crystal	space group	method	result	expt.
CrCoGe	P6₃/mmc, No. 194	DFT (r2SCAN)	modulus of rigidity (G) 64.4 GPa; Young's modulus 171 GPa; Poisson ratio 0.33; density ρ 8.14 g/cm^3; bulk modulus (K) 161 GPa; universal anisotropy factor A_U 0.98	-
Ba2Cu2O5	Pna21	r²SCAN+U	modulus of rigidity (G) 19 GPa; Young's modulus 49 GPa	-
C₅H₁₂N₈O₈	I4̄, No. 82	r²SCAN+rVV10	modulus of rigidity (G) 11.2 GPa; Young's modulus 28.4 GPa; Poisson ratio 0.27; density ρ 1.89 g/cm^3; bulk modulus (K) 19.9 GPa; universal anisotropy factor A_U 1.0	-
CaRhBi₂	P4/nmm, No. 129	r²SCAN+rVV10	modulus of rigidity (G) 26.5 GPa; Young's modulus 68.3 GPa; Poisson ratio 0.29; density ρ 9.20 g/cm^3; bulk modulus (K) 52.2 GPa; universal anisotropy factor A_U 0.17	-
CaVNiP₂	I4̄m2, No. 119	DFT (r2SCAN)	modulus of rigidity (G) 37.9 GPa; Young's modulus 96.7 GPa; Poisson ratio 0.28; density ρ 4.24 g/cm^3; bulk modulus (K) 61.0 GPa; universal anisotropy factor A_U 2.0	-
BiF₅	C2/c, No. 15	r²SCAN+rVV10	modulus of rigidity (G) 14.3 GPa; Young's modulus 35.5 GPa; Poisson ratio 0.24; density ρ 5.92 g/cm^3; bulk modulus (K) 20.2 GPa; universal anisotropy factor A_U 1.7	BiF5 (I4/m): density 5.55 g/cm³ (298 K)
Cu2MnSnTe2S2	C2	DFT (r2SCAN)	modulus of rigidity (G) 22.4 GPa; Young's modulus 59.5 GPa; Poisson ratio 0.33; density ρ 5.26 g/cm^3; bulk modulus (K) 58.4 GPa; universal anisotropy factor A_U 0.83	-
Au₄InBiSb₂	I4/mmm, No. 139	DFT (r2SCAN)	modulus of rigidity (G) 20.8 GPa; Young's modulus 57.7 GPa; Poisson ratio 0.39; density ρ 11.9 g/cm^3; bulk modulus (K) 84.4 GPa; universal anisotropy factor A_U 8.3	-